formula  space group  method  volume [Å³/atom]
AlBaSr$_2$  No. 99  r²SCAN  46